DFT (r2SCAN) gives Rh3GaAl2 in P4/mmm a mean interband ε2 from 800 to 2500 nm of 19. DFT (r2SCAN) predicts that Tb2Al3Ge4 in Cmce has a mean interband ε2 from 800 to 2500 nm of 42.